Calculated properties

Within r2SCAN meta-GGA, Na2Yb2B2TeO10 in P21/c is found to have an electrons per atom (filled shells, Te 5s) of 0.7, a band centre from the valence band top (filled shells, Te 5s) of -9.82 eV, an electrons per atom (filled shells, Te 5p) of 1.3, a band centre from the valence band top (filled shells, Te 5p) of -5.81 eV, an electrons per atom (filled shells, O 2p) of 5.0 and a band centre from the valence band top (filled shells, O 2p) of -2.67 eV.
Within r2SCAN meta-GGA, a (01-12) slab of rhombohedral Fe3ZnC in R-3m is found to have a surface energy of 2.45 J/m².
Tl3V5O14 in P31m was studied in HSE06 hybrid DFT, where its calculated least direct gap equals 2.94 eV, its calculated band gap with spin-orbit coupling equals 2.90 eV and its calculated least direct gap with spin-orbit coupling equals 2.92 eV.
Within r2SCAN meta-GGA, orthorhombic KCaReH9 in Pnma is found to have a volume of 9.8 Å³ per atom.